## monoclinic sodium chromium vanadium selenide NaCr$_3$V$_2$Se$_8$ (C2/m)
r2SCAN shifted to the HSE06 gap results
refractive index at 589 nm at 8° to the c axis: 3.04
real part of the refractive index for E ∥ b at 589 nm: 3.42
refractive index (589 nm, nearly ⊥ bc plane): 3.70